ordered Ga0.25Al0.75N in P-43m by DFT (r2SCAN) -> Ga root mean square displacement (1D RMSD) at 0 K 0.034 Å, Al root mean square displacement (1D RMSD) at 0 K 0.041 Å, N root mean square displacement (1D RMSD) at 0 K 0.048 Å